Computed values

We ran optB86b-vdW on rhombohedral InGeSe (R-3m) and found that its cell volume (hexagonal axes) is 499.3 Å³ and its number of formula units Z is 6. We ran DFT (LDA) on CuNiCo4S8 (F-43m) and found that its cell volume is 776.9 Å³ and its number of formula units Z is 4. When tetragonal Ba2AlAgO4 (P4/mmm) is calculated with DFT-r2SCAN, the cell volume is 125.2 Å³ and the number of formula units Z is 1. When trigonal Ca3ZnSi5O14 (P321) is calculated with DFT-HSE06, the cell volume is 265.2 Å³, the number of formula units Z is 1 and the volume per atom is 11.53 Å³. When hexagonal NbN (P63mc) is calculated with AM05, the cell volume is 51.59 Å³, the number of formula units Z is 2 and the volume per atom is 12.90 Å³. When triclinic I8Br3Cl (P1) is calculated with r²SCAN+D3(BJ), the cell volume (12 atoms) is 497.6 Å³. When cubic Sn3MnO (Pm-3m) is calculated with DFT-PBEsol, the cell volume is 101.9 Å³ and the number of atoms in the cell is 5. We ran DFT-r2SCAN on rhombohedral Zr2InCBi (R3m) and found that its cell volume (hexagonal axes) is 312.6 Å³ and its number of formula units Z is 3. We ran RPBE on cubic perovskite SrTiO3 and found that its cell volume (Z = 1) is 62.37 Å³. We ran CHGNet 0.3.0 (machine-learned potential) on dhcp Fe (P63/mmc) and found that its cell volume is 40.81 Å³ and its number of atoms in the cell is 4. When cubic KTeO3 (Fm-3m) is calculated with DFT-r2SCAN, the cell volume is 542.8 Å³ and the number of atoms in the cell is 40. When monoclinic Mg3Zn5O8 (Cm) is calculated with DFT-PBEsol, the cell volume is 379.4 Å³ and the number of formula units Z is 2.